With r2SCAN meta-GGA, we obtain for Sc5Bi3 (Pnma) a normalized volume derivative of the magnetic moment, (V/M)(dM/dV) of 3.51 and an inverse volume compressibility of 68.5 GPa.
With r2SCAN meta-GGA, we obtain for Hf6FeCo (Amm2, No. 38) a normalized volume derivative of the magnetic moment, (V/M)(dM/dV) of 2.48 and an inverse volume compressibility of 117 GPa.
With r2SCAN meta-GGA, we obtain for La2MoMnSi2C (Cm, No. 8) a normalized volume derivative of the magnetic moment, (V/M)(dM/dV) of 0.57 and an inverse volume compressibility of 65.4 GPa.
With r2SCAN meta-GGA, we obtain for Nb2MnPd9 (P4/mmm, No. 123) a normalized volume derivative of the magnetic moment, (V/M)(dM/dV) of 0.22 and an inverse volume compressibility of 192 GPa.